compound	symmetry	method	remark	result
MgHfN2	I41/amd	WC	-	volume of the conventional unit cell (Z = 4) 178.3 Å³
cubic LiTaFeSn	F-43m, No. 216	MACE-MPA-0 (machine-learned potential)	-	volume of the conventional unit cell (Z = 4) 226.4 Å³
MoTa3Nb2C3	P3m1	GGA-PBEsol	-	volume of the conventional unit cell (9 atoms) 121.1 Å³
L10 PdNi	-	GGA-PBEsol	-	volume of the conventional unit cell 25.19 Å³; number of formula units Z 1
Ba5Sr2Ag	Pbam	r²SCAN	-	volume of the conventional unit cell (Z = 2) 894.2 Å³; volume per atom 55.89 Å³
monoclinic SiWO5	Pm, No. 6	GGA-PBE	-	volume of the conventional unit cell 98.22 Å³; number of formula units Z 1; volume per atom 14.03 Å³
cubic ordered Li2Se0.25S0.75	Pm-3m, No. 221	WC	-	volume of the conventional unit cell (12 atoms) 194.1 Å³
CsLu3O5	Pnma	r2SCANh	-	volume of the conventional unit cell 604.4 Å³; number of formula units Z 4
tetragonal YCuF4	P4/nbm, No. 125	r²SCAN	-	volume of the conventional unit cell 156.7 Å³; number of atoms in the cell 12
rhombohedral Cs2SN2	R-3m, No. 166	HSE	-	volume of the conventional unit cell (hexagonal axes) 449.3 Å³; number of atoms in the cell 15
cubic TmIn3	Pm-3m, No. 221	BEEF-vdW	-	volume of the conventional unit cell (Z = 1) 100.6 Å³
orthorhombic ordered Mg0.25Zn0.75F2	Immm, No. 71	PET-MAD-S 1.6+D3(BJ) (machine-learned potential)	-	volume of the conventional unit cell 270.4 Å³; number of atoms in the cell 24; volume per atom 11.26 Å³
Zr5Te4	I4/m	CHGNet 0.3.0 (machine-learned potential)	-	volume of the conventional unit cell 464.8 Å³; number of formula units Z 2
P4S4	P21	r2SCAN+D4	-	volume of the conventional unit cell (Z = 2) 394.9 Å³
tetragonal Hf4Fe5Al	P4/mmm, No. 123	r²SCAN	-	volume of the conventional unit cell 150.4 Å³; number of formula units Z 1
orthorhombic Pd2Mn	Pnma, No. 62	PET-OMat-S (machine-learned potential)	not the ground state	volume of the conventional unit cell 181.6 Å³; number of formula units Z 4